Computed values

Zr6FeCu5 in Immm was studied in GGA-PBEsol, where its N(E) within ~0.4 eV of EF equals 0.919 states/eV per atom.
A neutral Ag-on-Sn antisite defect (AgSn) (next to 2 Ag and 5 Au) in Au7AgIn6Sn2 in No. 25 (cell size N_atoms = 32) was studied in HISS, where its N(E) within ~0.4 eV of EF equals 0.262 states/eV per atom.
Within GGA-PBEsol, Pb3MnBi2O9 in No. 164 (using the Ba3MnBi2O9 cell parameters) is found to have a N(E) within ~0.4 eV of EF of 0.122 states/eV per atom, a spin polarisation of the electronic states near the Fermi level of 23.35 % and a maximum spin magnetic moment on a single atom of 2.653 μB.
Mg-site Zn (ZnMg) in Mg2TaPt3 in No. 123 (1 in every 8 substituted) was studied in rev-vdW-DF2, where its N(E) within ~0.4 eV of EF equals 0.416 states/eV per atom.
Within rVV10, Nb2MoVS8 in No. 25 is found to have a N(E) within ~0.4 eV of EF of 0.479 states/eV per atom, a spin polarisation of the electronic states near the Fermi level of -14.29 %, a GH of 25.86 GPa, a Young's modulus E in the Hill approximation of 66.54 GPa, a maximum spin magnetic moment on a single atom of 1.022 μB and a ν_VRH of 0.287.
Within r²SCAN, ZnCdW2Se8 in P2 is found to have a N(E) within ~0.4 eV of EF of 0.354 states/eV per atom and a mixing enthalpy with respect to Pnc2 ZnWSe4 and Pnc2 CdWSe4 of 3.232 meV per atom.
Within GGA-PBEsol, Tl2PbSe3 in No. 2 (using the Tl2GeSe3 cell parameters) is found to have a N(E) within ~0.4 eV of EF of 0.273 states/eV per atom.
Within optB86b-vdW, a neutral vacancy on the Mg sublattice (VMg) (next to 2 Bi and 10 Mg) in Mg8Bi in No. 139 (cell size N_atoms = 72) (remark: doubtful) is found to have a N(E) within ~0.4 eV of EF of 0.402 states/eV per atom.